Calculated properties

Calculations on the (210) Heusler Ru2FeSn surface with r²SCAN yield a WF of 4.24 eV.

With r²SCAN, we obtain for the (110) RuPdGa2 surface [P4/mmm] (8.6 Å thick) a WF of 4.81 eV.

With HSE06, we obtain for the (110) Pd3Se surface [I-4] (14.3 Å thick) a WF of 4.59 eV.

With r²SCAN, we obtain for the (411) CrPd8 surface [I4/mmm] a WF of 4.89 eV.

With r2SCAN+rVV10, we obtain for the (101) YHfNi surface [P4/nmm] (14.6 Å thick) a WF of 2.90 eV.

With HISS, we obtain for the (110) ScRuNiZn surface [F-43m] (8.6 Å thick) a WF of 3.76 eV.

With r²SCAN, we obtain for the (10-11) Zr5Sb3S surface [P6_3/mcm] a WF of 3.74 eV.

Calculations on the (11-22) Zr5Al3N surface [P6_3/mcm] with r²SCAN yield a WF of 3.57 eV.

With r²SCAN, we obtain for the (101) CaYPt4Si4 surface [P4mm] (PtSi-terminated, with PtSi and PtSi beneath) a WF of 5.05 eV.

Calculations on the (001) surface of Ti4GeSi3 [P21/m] (ending in half a plane of Ge over Si) with r²SCAN yield a WF of 4.83 eV.

Calculations on the (100) Ti4N surface [C2/m] with r²SCAN yield a WF of 4.59 eV.

With HSE06, we obtain for the (110) surface of MgPd2Cu [Fm-3m] (8.6 Å film) (remark: doubtful) a WF of 4.25 eV.

With LDA, we obtain for the (001) surface of Tl2CdGeSe4 [I-42m] (16.7 Å film) (remark: doubtful) a WF of 5.51 eV.

Calculations on the (110) Y2RuIrGa surface [Imm2] (Ga-terminated, with Y beneath) with r²SCAN yield a WF of 3.53 eV.

Calculations on the (110) SrRhGe3 surface [Cmmm] with r²SCAN yield a WF of 3.24 eV.

Calculations on the (011) AuCd-type MoPt surface with r²SCAN yield a WF of 4.80 eV.

Calculations on the (110) manganese aluminum surface [Pm-3m] (18.5 Å thick) with optB86b-vdW yield a WF of 4.63 eV.

Calculations on the (20-1) Bi3Se2S2 surface [C2/m] (BiSe-terminated, with S beneath) with r2SCAN+rVV10 yield a WF of 3.89 eV.

Calculations on the (013) La4C2Br5 surface [Immm] (terminated by Br (out of LaBr2), with LaBr (out of La2Br), LaBr (out of LaBr2) and C beneath) with r2SCAN+rVV10 yield a WF of 3.66 eV.

Calculations on the (012) surface of MnPdGe [Pnma] with r²SCAN yield a WF of 4.46 eV.

With r²SCAN, we obtain for the (01-12) molybdenum triboride surface [R-3m] (MoB2-terminated, with MoB2 beneath) a WF of 4.77 eV.

With r²SCAN, we obtain for the (100) Pt5AgSi surface [P4/mmm] (Pt3Si-terminated, with Pt2Ag beneath) a WF of 5.46 eV.

With r²SCAN, we obtain for the (110) La2YSi2 surface [P4/mbm] (terminated by a half-occupied layer of Y, with La beneath) a WF of 2.73 eV.

Calculations on the (111) rock-salt ytterbium(II) sulfide surface [Fm-3m] (terminated by a half-occupied layer of S, with Yb beneath) with r²SCAN yield a WF of 4.52 eV.